At the r2SCAN+U level, KVF4 in Cmcm shows a total spin moment of 0.00 μB/formula unit. According to r²SCAN, HfMoFe4Ga2 in P4/mmm has a total spin moment of 0.00 μB/formula unit. According to r²SCAN, Mn2Pt3Ni3 in P1 has a total spin moment of 0.00 μB/formula unit. At the optB88-vdW level, TiCrIrZn in F-43m (remark: another spin order may be lower) shows a total spin moment of 2.92 μB/formula unit. According to PBE, Sn2FeNbO6 in P4/mmm (remark: not the ground state) has a total spin moment of 3.70 μB/formula unit. At the HSE06 level, MgBe3S4 in P3m1 shows a total spin moment of 0.00 μB/formula unit. At the r²SCAN level, CoVRhO4 in Imma shows a total spin moment of 0.01 μB/formula unit. According to r2SCAN+SOC, MnAlIn in Imma (remark: not the ground state) has a total spin moment of 2.87 μB/formula unit. At the PBEsol level, PrZn5 in P6/mmm (remark: other calculations of this phase find no net moment) shows a total spin moment of 2.57 μB/formula unit. According to r2SCAN+rVV10, YSiTe3 in P21/c has a total spin moment of 0.00 μB/formula unit. At the r2SCAN+rVV10 level, Sc3SbTe3 in P-3 shows a total spin moment of 0.00 μB/formula unit. According to r²SCAN, RbTiO3 in P-1 has a total spin moment of 0.00 μB/formula unit. At the r²SCAN level, Cr3RuRh4 in I4/mmm shows a total spin moment of 0.00 μB/formula unit. At the r²SCAN level, PtCrO2 in C2/m shows a total spin moment of 0.00 μB/formula unit. At the r2SCANh level, InSbO4 in P21212 shows a total spin moment of 0.00 μB/formula unit. At the HSE06 level, NdCu2GeP in I4mm (remark: another spin order may be lower) shows a total spin moment of 3.08 μB/formula unit. According to r2SCAN+U, K5Pu3O12 in P-62m has a total spin moment of 5.0 μB/formula unit. According to r2SCAN+rVV10, In3AsTe2 in P-3m1 has a total spin moment of 0.00 μB/formula unit. According to r²SCAN, ScGeSbO6 in P321 has a total spin moment of 0.00 μB/formula unit. At the r2SCAN+rVV10 level, RbTiF4 in P4/mmm shows a total spin moment of 0.00 μB/formula unit. At the r²SCAN level, Ba4AgBi in C2/c shows a total spin moment of 1.0 μB/formula unit. At the HSE06 level, Na2MnSnCl6 in R3 (remark: other calculations of this phase find no net moment) shows a total spin moment of 5.0 μB/formula unit. According to r2SCAN+rVV10, Pb2HgO2F2 in C2/m has a total spin moment of 0.00 μB/formula unit. At the WC level, Pd5Ni in P4/mmm shows a total spin moment of 1.87 μB/formula unit. At the r²SCAN level, Mg3MoN4 in Pmmn shows a total spin moment of 0.00 μB/formula unit. According to r2SCAN+rVV10, Sr4Ca2Se3Cl6 in P31m has a total spin moment of 0.00 μB/formula unit. At the r²SCAN level, Hf3ZrN in Pm shows a total spin moment of 0.00 μB/formula unit. At the r²SCAN level, Sc7Pd39AlSn8Si in Imm2 shows a total spin moment of 0.00 μB/formula unit. At the r²SCAN level, Ba2CeWO6 in Fm-3m shows a total spin moment of 2.0 μB/formula unit. At the PBEsol level, NaSiTe2 in P-421c shows a total spin moment of 0.00 μB/formula unit. At the HSE06 level, CoF4 in I41md shows a total spin moment of 0.00 μB/formula unit. At the r²SCAN level, Rb6GaP2 in Ibam (remark: the magnetic order is undecided) shows a total spin moment of 0.37 μB/formula unit.